According to r2SCAN, ordered Sr0.5Ca0.5Ag [No. 123] has a g(EF) of 0.78 per eV per atom.
At the r2SCAN level, SrPt2As2 [No. 14] shows a g(EF) of 0.56 per eV per atom.
According to r2SCAN, Mg3Au2In3 [P-62m] has a g(EF) of 0.32 per eV per atom.
At the r2SCAN level, BaCu3Zn2 [No. 191] shows a g(EF) of 0.43 per eV per atom.
At the r2SCAN level, MgNb2Rh2 [No. 127] shows a g(EF) of 0.68 per eV per atom.
According to r2SCAN, BaRh12Si6 [No. 166] has a g(EF) of 0.51 per eV per atom.
According to r2SCAN, PuMgRuRh [No. 216] has a g(EF) of 1.29 per eV per atom.
According to r2SCAN, ScPt6Cu5 [No. 10] has a g(EF) of 0.38 per eV per atom.
At the r²SCAN+U+rVV10 level, K2AgMnBr6 [P21/c] shows a g(EF) of 0.17 per eV per atom.
According to r2SCAN, CeCo9Ga4 [No. 140] has a g(EF) of 1.01 per eV per atom.
According to r2SCAN, Mg2Cu2In [No. 127] has a g(EF) of 0.24 per eV per atom.
According to r2SCAN, CuScTiS4 [Imma] has a g(EF) of 0.030 per eV per atom.
According to r2SCAN, Pd5Bi6 [No. 71] has a g(EF) of 0.42 per eV per atom.
At the r2SCAN level, Pd4Pt5Sn4 [No. 87] shows a g(EF) of 0.40 per eV per atom.
According to r2SCAN, Ca2ZnGa7 [No. 115] has a g(EF) of 0.21 per eV per atom.
At the r2SCAN level, Y2Ta3Ge4 [No. 14] shows a g(EF) of 0.43 per eV per atom.
According to r2SCAN, SrMgPdZn2 [No. 44] has a g(EF) of 0.44 per eV per atom.
According to r2SCAN, RhPd12Pt3 [No. 123] has a g(EF) of 1.40 per eV per atom.
At the r2SCAN level, Ba3Sr4Ag4 [Immm] shows a g(EF) of 0.76 per eV per atom.
At the r2SCAN level, HfPdAl [P-62c] shows a g(EF) of 0.41 per eV per atom.
According to r²SCAN+rVV10, Tl5UTe4 [C2/m] has a g(EF) of 0.18 per eV per atom.
At the r2SCAN level, MgCoRuSn [No. 216] shows a g(EF) of 0.29 per eV per atom.
At the r2SCAN level, KIrV2O8 [No. 12] shows a g(EF) of 0.15 per eV per atom.
At the r²SCAN+rVV10 level, La4YTe7 [Cm] shows a g(EF) of 0.17 per eV per atom.